First-principles data

CrNb2CN2 (#71)
functional: DFT-PBEsol
unit cell volume: 120.6 Å³
number of atoms in the cell: 12
volume per atom: 10.05 Å³